First-principles data

a-Sb0.54Te0.25Se0.14Ge0.07
functional: r2SCAN+rVV10
remark: a learned potential made the glass
vibrational entropy at 300 K: 5.74 k_B per atom
zero-point energy: 19.1 meV/atom